alpha-Al<sub>2</sub>O<sub>3</sub>, O-C pair (O<sub>i</sub>–C<sub>Al</sub>) / DFT-r2SCAN (remark: some electrons of C_Al–O_i(-5) may be the host's own; C_Al–O_i(-5) may not be converged) / (−3/−5) defect level above the top of the valence band 6.65 eV
Ga<sub>2</sub>Se<sub>2</sub>S in Cc / r2SCAN shifted to the HSE06 gap / refractive index n (λ → ∞) 2.50 / electronic contribution to the dielectric constant 6.25 / real refractive index (589 nm) 2.70 / long-wavelength Δn 0.077 / birefringence at 589 nm 0.091 / direct absorption edge (α = 1 μm⁻¹) 2.30 eV
Cr<sub>3</sub>Fe<sub>3</sub>GeAs<sub>2</sub> (10-10) in P-62m, film thickness 10.2 Å / DFT-r2SCAN / magnetization M 1.94 μ_B/atom
Ag<sub>2</sub>SiTe<sub>3</sub> in Cmc2<sub>1</sub> / r2SCAN+rVV10 / ⟨q<sub>Bader</sub>⟩(Ag) 0.15 e / ⟨q<sub>Bader</sub>⟩(Si) 0.86 e / ⟨q<sub>Bader</sub>⟩(Te) -0.38 e
BaIn<sub>2</sub>Se<sub>2</sub>S<sub>2</sub> in Cccm, CB electrons / r2SCAN with spin–orbit coupling / (PF/τ)_max (300 K) 9.9 ×10¹⁰ W/(m K² s) / (PF/τ)_max (600 K) 24 ×10¹⁰ W/(m K² s)
Fe<sub>3</sub>(PO<sub>4</sub>)<sub>2</sub>·8H<sub>2</sub>O in C2/m / r2SCAN+U+rVV10 / magnetization M 0.11 μ_B/atom
CaGeSe<sub>2</sub> in Pm / r2SCAN+rVV10 / hole effective mass along the b axis 0.29 m_0 / hole eff. mass (16° from a) 0.31 m_0 / hole effective mass at 16° from the normal to the ab plane 0.64 m_0
Ti<sub>2</sub>VSi<sub>2</sub>Ge in Cmmm / DFT-r2SCAN / lowest optical phonon frequency at Γ (imaginary shown as negative) 61.54 cm^-1
FrNiAsO<sub>4</sub> in R-3 / r2SCAN+U / density of states effective mass for electrons 0.38 m_0 / CB effective density of states at 300 K 5.9e+18 cm^-3 / separation between the lowest conduction band and the next one of the same spin 0.76 eV / hole eff. mass 16 m_0 / hole DOS effective mass 14 m_0 / effective valence band density of states (300 K) 1.3e+21 cm^-3
Y<sub>2</sub>TiS<sub>5</sub> in Pnma / DFT-r2SCAN / electron effective mass 4.60 m_0
Ca2SnS4 in Pnma / r2SCAN and r2SCAN+rVV10 / electronic contribution to the dielectric constant 4.40 / phonon contribution to the static permittivity 3.64 / real part of the refractive index 2.10 / linear birefringence 0.133 / normal-incidence reflectance below the band gap 0.126 / clamped-ion polarisability 23.5 Å³ per formula unit
Nb2MnCo3 in R-3m / DFT-r2SCAN / ⟨q<sub>Bader</sub>⟩(Nb) 0.90 e / ⟨q<sub>Bader</sub>⟩(Mn) 0.03 e / ⟨q<sub>Bader</sub>⟩(Co) -0.61 e
RhIr in R-3m / DFT-r2SCAN / density of states at the Fermi level 1.06 per eV per atom
Sr3Se2S in Cc, (010) surface / r2SCAN+rVV10 / surface energy σ 0.55 J/m2
NaCl-type ZrAs / DFT-r2SCAN / ε<sub>misfit</sub> on 4H-SiC(0001) (best match with symmetry retained) 7.9 % / MCIA on 4H-SiC(0001) (mismatch ≤ 2%) 156 Å² / epitaxial strain on 4H-SiC(0001) at the optimal symmetry-conserving simple lattice match 20.3 % / epitaxial strain on 4H-SiC(0001) at the optimal simple lattice match 12.8 %
Li<sub>4</sub>BiNiO<sub>6</sub> in C2 / r2SCAN+U / m<sub>e</sub>* at 11° from a 3.5 m_0 / electron effective mass in a direction tilted 11 degrees from the perpendicular to the ab plane 4.6 m_0 / m<sub>e</sub>*[010] 5.7 m_0
Y<sub>3</sub>Mg<sub>3</sub>ZnGa<sub>2</sub> in P-62m / DFT-r2SCAN / Im ε<sub>inter</sub> at ħω = 3 eV 9.0 / Im ε<sub>inter</sub> at ħω = 5 eV 6.8
Nb<sub>2</sub>CoP in P2<sub>1</sub>/m / DFT-r2SCAN / ⟨q<sub>Bader</sub>⟩(Nb) 1.14 e / ⟨q<sub>Bader</sub>⟩(Co) -0.91 e / ⟨q<sub>Bader</sub>⟩(P) -1.38 e
Dy2O3 in Ia-3, Mg on Dy's site, site 8a at 0 0 0 / r2SCAN with HSE06 band edges (remark: further charges may be stable) / full width at half maximum of the emission band at 300 K for electron capture at charge 0 0.67 eV
TaW<sub>3</sub>S<sub>7</sub>Se in P3m1 / GFN1-xTB (tight binding) / V/N 17.1 Å3/atom
MnTi(PO4)2 in P21/m / r2SCAN+U / shear modulus G 39.5 GPa / elastic modulus 94.6 GPa / Poisson ratio (ν) 0.20 / ρ 3.33 g/cm3 / bulk modulus 51.3 GPa / universal elastic anisotropy index 0.79
interface between Y<sub>0.9</sub>B<sub>0.1</sub>O<sub>1.29</sub>N<sub>0.14</sub> and 4H-SiC / DFT-r2SCAN (remark: a learned potential made the glass) / volumetric mass density of the gate dielectric 4.745 g/cm3 / optical permittivity of the dielectric 3.858
BaNdNpO6 in P-31c / DFT-r2SCAN (remark: 4f levels left out) / E_above_hull 105 meV/atom / ρ 6.21 g/cm3
LiSrY<sub>2</sub>(BO<sub>3</sub>)<sub>3</sub> in P321 / DFT-r2SCAN / Sr quadrupolar coupling magnitude 42.9 MHz / highest NQR transition frequency for Sr 7.15 MHz / principal component of the electric field gradient at the yttrium site -9.25 ×10²¹ V/m² / EFG asymmetry parameter η at the Y site 0.96
ZrNbC<sub>2</sub> in P-3m1, spin-orbit: if heavy / anisotropic Eliashberg theory in r2SCAN / anisotropic Migdal–Eliashberg critical temperature T<sub>c</sub> (r²SCAN, SOC-corrected where applicable) 9.7 K
baddeleyite-type TiO<sub>2</sub>, missing O atom (v<sub>O</sub>), 4e (0.44, 0.18, 0.65) / r2SCAN with HSE06 band edges (remark: further charges may be stable) / zero-phonon line for hole capture in charge state +1 2.88 eV / reorganization energy for hole capture by the q = +1 defect 0.39 eV / mean phonon energy ħω for hole capture at q = +1 71 meV / HR factor S, lower limit (h⁺ capture, charge state +1) 5.6 / classical barrier height E<sub>b</sub> for nonradiative h⁺ capture at q = +1 3.94 eV / PL peak position for radiative hole capture by the +1 charge state 2.49 eV
Ag<sub>3</sub>ReI<sub>2</sub>Br<sub>6</sub> in C2/m / r2SCAN+rVV10 / ΔE<sub>f</sub> -0.35 eV/atom
TaV<sub>5</sub>W<sub>6</sub> in Immm / DFT-r2SCAN / occupation n_5d per Ta atom 4.1 / occupied Ta 5d band center relative to the Fermi level -2.33 eV / occupation n_3d per V atom 3.9 / occupied V 3d band center relative to the Fermi level -1.57 eV / occupation n_5d per W atom 5.0 / occupied W 5d band center relative to the Fermi level -2.16 eV
Mg<sub>3</sub>RuAg<sub>2</sub>In<sub>3</sub> in P-62m / DFT-r2SCAN / plasma energy ħω_p 4.40 eV / RMS Fermi velocity 5.70 ×10⁵ m/s / ρλ 16.0 ×10⁻¹⁶ Ω m² / ħω_p,min 3.65 eV / largest principal value of ω<sub>p</sub> 4.73 eV / product of resistivity and electron mean free path along the most favourable axis 14.0 ×10⁻¹⁶ Ω m²
Sc6NiIn2 in P-62m / DFT-r2SCAN / absorption cross section per particle volume (C<sub>abs</sub>/V) for a small sphere immersed in water, 400 to 700 nm 19 μm²/μm³ / absorption cross section per particle volume (C<sub>abs</sub>/V) for a small sphere immersed in water, 700 to 1350 nm 6.3 μm²/μm³
Y<sub>4</sub>IrAg in F-43m / DFT-r2SCAN / reflectance at a wavelength of 450 nm 60 % / reflectance at a wavelength of 550 nm 55 % / reflectance at a wavelength of 633 nm 51 % / reflectance at a wavelength of 650 nm 51 %
InSiP<sub>3</sub> in Pnma, CB electrons / HSE06 with spin–orbit coupling / thermopower at 300 K for a doping level of 1e+18 cm⁻³ -466 μV K⁻¹ / thermopower at 300 K for a doping level of 1e+19 cm⁻³ -275 μV K⁻¹ / thermopower at 300 K for a doping level of 1e+20 cm⁻³ -128 μV K⁻¹ / thermopower at 300 K for a doping level of 1e+21 cm⁻³ -39 μV K⁻¹